{"compound": "Rh(001) on Sc2Si2O7(111) (thortveitite structure)", "method": "r2SCAN+rVV10", "spacing [Å]": 1.69}